r2SCAN meta-GGA predicts that B-type erbium oxyorthosilicate has a shortest Si–O distance of 1.61 Å and a shortest Er–O distance of 2.17 Å.